- Sr2CaF6 [I4/mmm]: r²SCAN total magnetic moment 0.00 μB per formula unit
- ScB3O6 [C2]: r²SCAN total magnetic moment 0.00 μB per formula unit